DFT results

formula & symmetry & theory & result \\
\hline
trigonal Mg$_{2}$Al$_{2}$Se$_{5}$ & P-3m1 & PET-OMAD-S+D3(BJ) (machine-learned potential) & volume of the unit cell 197.9 Å³; number of formula units Z 1 \\
trigonal Cu$_{5}$Pt$_{7}$ & P3m1 & EAM (force field) & volume of the unit cell (Z = 1) 161.7 Å³; volume per atom 13.47 Å³ \\
zinc-blende GaP & - & GFN1-xTB (tight binding) & volume of the unit cell 180.2 Å³; number of atoms in the cell 8 \\
trigonal Nb$_{3}$Al$_{2}$Mo$_{4}$ & P-3m1 & MACE-MPA-0 (machine-learned potential) & volume of the unit cell (9 atoms) 147.0 Å³ \\